compound; space group; method; result
orthorhombic FePd5Au6; Immm; r²SCAN; "energy above hull 36 meV/atom; cohesive energy 3.90 eV/atom; states at Fermi level 0.50 per eV per atom; unenhanced Sommerfeld coefficient 14.2 mJ/(mol K²); density 15.29 g/cm³; formation energy with spin-orbit coupling -0.102 eV/atom"
Mg3IrPt2; Cmmm; r²SCAN; "energy above hull 18 meV/atom; cohesive energy 4.66 eV/atom; states at Fermi level 0.20 per eV per atom; unenhanced Sommerfeld coefficient 2.88 mJ/(mol K²); density 12.01 g/cm³; formation energy with spin-orbit coupling -0.687 eV/atom"
orthorhombic NbRuPd2; Pmma; r²SCAN; "energy above hull 76 meV/atom; cohesive energy 5.52 eV/atom; states at Fermi level 0.61 per eV per atom; unenhanced Sommerfeld coefficient 5.76 mJ/(mol K²); density 11.15 g/cm³"
orthorhombic Sr2Rh5As4; Fmmm; r²SCAN; "energy above hull 71 meV/atom; cohesive energy 4.60 eV/atom; states at Fermi level 0.48 per eV per atom; unenhanced Sommerfeld coefficient 12.3 mJ/(mol K²); density 7.81 g/cm³"